Computed values

Compound  Symmetry  Method  Unit-cell volume [Å³]  Number of atoms in the cell
MoAlP  I4mm  DFT-r2SCAN  83.10  6